Calculated properties

HfCoRh4Zn2 (space group P4/mmm) by r2SCAN → ρλ figure of merit along the worst transport axis 37.3 ×10⁻¹⁶ Ω m²
Ir2Ta2Mg (space group P4/mbm) by r2SCAN → ρλ figure of merit along the worst transport axis 20.4 ×10⁻¹⁶ Ω m²
Ba3Ca2Bi4 (space group C2/m) by r²SCAN+rVV10 → ρλ figure of merit along the worst transport axis 522 ×10⁻¹⁶ Ω m²
La2Rh4PdSn3 (space group P-4m2) by r2SCAN → ρλ figure of merit along the worst transport axis 52.3 ×10⁻¹⁶ Ω m²
AgY4 (space group I4/m) by r2SCAN → ρλ figure of merit along the worst transport axis 41.8 ×10⁻¹⁶ Ω m²
PrSi (space group Pnma) by r2SCAN → ρλ figure of merit along the worst transport axis 32.6 ×10⁻¹⁶ Ω m²
In4La3Li2 (space group C2/m) by r2SCAN → ρλ figure of merit along the worst transport axis 133 ×10⁻¹⁶ Ω m²
Ta3FeRu2 (space group Cmmm) by r2SCAN → ρλ figure of merit along the worst transport axis 24.9 ×10⁻¹⁶ Ω m²
Ga2CuIr2MnTi2 (space group P-4m2) by r2SCAN → ρλ figure of merit along the worst transport axis 61.6 ×10⁻¹⁶ Ω m²
Ni2CaSi (space group P63/mmc) by r2SCAN → ρλ figure of merit along the worst transport axis 37.1 ×10⁻¹⁶ Ω m²
Al6Sc2Y (space group P6/mmm) by r2SCAN → ρλ figure of merit along the worst transport axis 23.6 ×10⁻¹⁶ Ω m²
Mg2Ga9Sn (space group P4/mmm) by r2SCAN → ρλ figure of merit along the worst transport axis 9.83 ×10⁻¹⁶ Ω m²